First-principles data

crystal & space group & functional & result \\
\hline
NaBaZrF$_7$ & Pnma, no. 62 & DFT-r2SCAN & density of states effective mass for electrons 15 m₀; N$_c$ at 300 K 1.5e+21 cm^-3; energy distance from the lowest conduction band to the next 0.00 eV; effective hole mass 20 m₀; m$_h$* (DOS) 17 m₀; effective valence band density of states (300 K) 1.8e+21 cm^-3 \\
MoRe$_4$N$_3$ & P6$_3$/mmc, no. 194 & DFT-r2SCAN & rigidity modulus 224 GPa; Young's modulus 569 GPa \\
LiBeP & P4/nmm, no. 129 & HSE06 with spin–orbit coupling & intrinsic electron or hole concentration at 900 K 1.2e+15 cm^-3 \\
K$_4$MgTe$_3$ & P2$_1$, no. 4 & r2SCAN+rVV10 & ρ$_{calc}$ 3.01 g/cc; E$_{compound}$ − E$_{competing}$ phases 49 meV per atom; cohesion energy 2.81 eV per atom \\